First-principles data

Ga4AlSb5 [I-4] / PET-OMAD-S (machine-learned potential) / E_form: -0.12 eV atom⁻¹
ZrNb3 [Fm-3m, #225] / HSE06 (remark: doubtful: it includes the strain energy of another functional's geometry) / E_form: 0.13 eV atom⁻¹
Pb5S2Se3 [Immm, #71] / PBEsol / E_form: -0.54 eV atom⁻¹
Ca3LaZn8 [R3m, #160] / r2SCAN / E_form: -0.29 eV atom⁻¹
2H delafossite copper(I) aluminate / WC (remark: doubtful: it includes the strain energy of another functional's geometry) / E_form: -2.14 eV atom⁻¹
Ta4RhAl [I422] / MACE-MPA-0 (machine-learned potential) / E_form: -0.23 eV atom⁻¹
ScCu2 [I4/mmm, #139] / RPBE / E_form: -0.26 eV atom⁻¹
Ba2MgZnBi4 [I-4m2, #119] / r2SCAN+rVV10 / E_form: -0.72 eV atom⁻¹